DFT results

| Compound | Space group | Case | experiment | Method | Remark | Result |
|---|---|---|---|---|---|---|
| orthorhombic BaP10 | Cmc2_1, orthorhombic | - | - | DFT-r2SCAN | - | refractive index na (E ∥ a) 3.087; refractive index nb (E ∥ b) 2.636; refractive index for light polarized along the c axis 3.110 |
| wurtzite cadmium selenide | P6_3mc, hexagonal | calculated at 300 K | - | r²SCAN+rVV10 | - | median free path ℓ of the phonons that carry heat 71 nm; median speed of heat-carrying phonons 1.5 km s⁻¹; median lifetime of the phonons responsible for heat conduction 39 ps |
| hexagonal LaNiP | P6_3/mmc, hexagonal | (10-10) face, terminated by half a plane of La over NiP | - | DFT-r2SCAN | - | work function Φ 2.47 eV |
| orthorhombic strontium bromide | Pnma, orthorhombic | - | SrBr2 (P4/n): cohesive energy = 3.81 eV per atom, density = 4216 kg/m³ (297 K) | r²SCAN+rVV10 | - | energy above the ground-state hull 12 meV per atom; cohesive energy Ec 4.05 eV atom⁻¹; D_calc 4.02 g/cm3 |
| hexagonal Mg3Ga | P-6m2, hexagonal | (11-20) face, film 7.9 angstroms in thickness | - | DFT-HSE06 | - | theoretical VBM–CBM gap 0.00 eV |
| orthorhombic SbNS2Cl6 | Immm, orthorhombic | - | - | r²SCAN+rVV10 | - | absolute value of the nuclear quadrupole coupling constant of nitrogen 0.101 MHz; max. NQR freq. (N) 0.086 MHz; principal EFG component Vzz at the S site 15.4 ×10²¹ V/m²; electric field gradient asymmetry η at the sulfur nucleus 0.03; absolute value of the nuclear quadrupole coupling constant of sulfur 25.9 MHz; max. NQR freq. (S) 12.9 MHz |
| tetragonal rubidium niobate | P4mm, tetragonal | substitutional Mo on the Nb site (Mo_Nb) | - | DFT-HSE06 | further charges may be stable | donor level (0/+) above Ev 2.26 eV; donor level (0/+) below Ec 0.80 eV |
| Ba4Cu2Sc2O9 | Fmmm | - | - | DFT-HSE06 | - | theoretical smallest valence-to-conduction band separation at the same k-point 2.38 eV |
| monoclinic LiSr2RuN4 | P2_1/m, monoclinic | - | - | DFT-r2SCAN | - | absolute value of the nuclear quadrupole coupling constant of ruthenium 80.7 MHz; max. NQR freq. (Ru) 24.2 MHz |
| Y5Sc4In4 | I4/m | - | - | DFT-r2SCAN | - | plasma energy 1.67 eV; vF,rms 2.05 ×10⁵ m/s; ρ0 × λ 39.6 ×10⁻¹⁶ Ω m²; smallest principal plasma frequency 1.49 eV; highest plasma frequency ωp in any direction 1.98 eV; best-axis ρλ 28.6 ×10⁻¹⁶ Ω m² |
| tetragonal BaMg2Au2 | I4/mmm, tetragonal | - | - | PBEsol + SOC | - | superconducting Tc for a Coulomb pseudopotential of 0.10 0.00 K; superconducting Tc for a Coulomb pseudopotential of 0.16 0.00 K |
| trigonal LaTiSbO6 | P-31c, trigonal | - | - | DFT-r2SCAN | - | n-type DOS effective mass 3.7 m₀; conduction band effective density of states Nc at 300 K 1.8e+20 cm⁻³; E_CB2 − E_CB1 0.00 eV; hole effective mass 9.5 m₀; density of states effective mass of holes 19 m₀; effective density of states in the valence band at 300 K 2.1e+21 cm⁻³ |
| orthorhombic LaPdGa | Pnma, orthorhombic | - | - | DFT-r2SCAN | - | energy below which phonons contribute half of the electrical resistivity at 77 K 8.1 meV |
| tetragonal V2FePd | P4/mmm, tetragonal | - | - | DFT-r2SCAN | - | unscreened Drude plasma frequency ħω_p 4.41 eV; lowest principal unscreened plasma frequency 2.41 eV; energy of the lowest plasmon mode 11.30 eV; Q_LSP (−ε′/ε″) at 633 nm 0.17; αs (opaque sample) 34 %; daylight transmission at 10 nm thickness 14 % |
| rhombohedral Ta2Au2C | R-3m, rhombohedral | - | - | DFT-r2SCAN | - | stiffness matrix element C33 314.3 GPa; stiffness matrix element C44 77.47 GPa; Poisson's ratio (Hill) 0.355; longitudinal wave speed cL in a polycrystal 4.174 km s⁻¹; isotropic aggregate VS 1.977 km s⁻¹; ΘD (elastic) 266.3 K |
| orthorhombic Cu9Ag | Pmmm, orthorhombic | - | - | DFT-r2SCAN | - | worst-axis resistivity scaling figure of merit ρ0 × λ 8.23 ×10⁻¹⁶ Ω m² |